Simulation summary

At the PBEsol level, tetragonal LaAgCuGe₂ in I-4m2 shows a formation energy of -0.53 eV/atom. According to MACE-MPA-0 (machine-learned potential), trigonal Ba₃La₆CoNi₂ in P-31m has a formation energy of -0.11 eV/atom. According to r²SCAN+rVV10, C15H12O2 in P21 has a formation energy of -0.13 eV/atom. According to r2SCAN, trigonal AgScSeS in P3m1 has a formation energy of -1.34 eV/atom. At the HSE06 level, tetragonal Ta₂W₂Nb in I4mm shows a formation energy of -0.07 eV/atom. According to r²SCAN+U, Ca3CoAs4O14 in C2 has a formation energy of -2.12 eV/atom. According to r²SCAN+rVV10, orthorhombic ordered Hg₀.₅Zn₀.₅S in Pna2₁ has a formation energy of -0.58 eV/atom. According to r2SCAN, η-AuSn₄ in Ccce has a formation energy of 0.03 eV/atom. Experiment gives AuSn4 (η, PtSn4 type, Aea2) a formation enthalpy of -0.0819 eV/atom. According to PBEsol, tetragonal SrAu₂ZnGa in I-4m2 has a formation energy of -0.55 eV/atom. At the r2SCAN level, tetragonal ordered Sn₀.₇₅Ge₀.₂₅ in P-4m2 shows a formation energy of 0.04 eV/atom. According to r²SCAN+U, a disordered solid solution of Ni₀.₅Mg₀.₅O in Fm-3m has a formation energy of -2.15 eV/atom. According to r²SCAN+D3(BJ), triclinic Hg₃As₂I₂ in P-1 has a formation energy of -0.22 eV/atom.